First-principles data

DFT (r2SCAN) run on YMnRuSi2 (space group I-4m2), (001) surface, ending in Y over Si and, on the other side, ending in Si over MnRu finished: mean surface excess energy per unit area = 1.88 J m⁻², mean surface stress (fxx + fyy)/2 (tension positive) = 0.1 N/m